Simulation summary

[r2SCAN+rVV10] monoclinic NiAl₃₁Bi₁₆Sb₁₆ [C2]: net moment per formula unit = 0.00 μB
[DFT-HSE06] Ho2CuS [Cmcm] (remark: 4f moments left out): total spin moment per formula unit = 0.00 μB
[PBEsol+SOC] EuAuZn2Ge [I4mm] (remark: another spin order may be lower): total spin moment = 6.74 μB/formula unit
[DFT-r2SCAN] orthorhombic La₂AuZnGe₂ [Pmm2] (remark: the magnetic order is undecided): total magnetic moment = 0.29 μB/formula unit
[DFT-r2SCAN] cubic Ti₂TaAu [Fm-3m]: magnetic moment = 0.00 μB per formula unit
[DFT-r2SCAN] hexagonal ReTc₂C [P-6m2]: total magnetic moment per formula unit = 0.00 μB
[DFT-PBE] orthorhombic BaF₂ [Pnma]: magnetic moment = 0.00 μB/formula unit
[DFT-r2SCAN] tetragonal RbBa₂V₃O₁₀ [P4/mmm]: total magnetic moment = 0.00 μB per formula unit
[DFT-HSE06] HfFe5 [F-43m]: net moment = 12.27 μB/formula unit
[DFT-r2SCAN] Ba3V2O8 [R-3m]: total magnetic moment = 0.00 μB per formula unit
[DFT-PBE] orthorhombic La₂NCl₃ [Ibam]: net moment = 0.00 μB per formula unit
[DFT-PBEsol] MnGeS2 [Pmmm]: total magnetic moment per formula unit = 0.00 μB
[DFT-r2SCAN] orthorhombic Ge₂ON₂ [Cmc2₁]: total magnetic moment = 0.00 μB per formula unit
[r2SCAN+rVV10] monoclinic NaGeNbO₅ [P2₁/c]: net magnetic moment per formula unit = 0.00 μB
[DFT-r2SCAN] monoclinic Ti₂GaSi₃ [C2]: total spin moment = 0.00 μB/formula unit
[DFT-r2SCAN] tetragonal Sc₈RuPd₅CuHg [P4/nmm]: magnetic moment per formula unit = 0.73 μB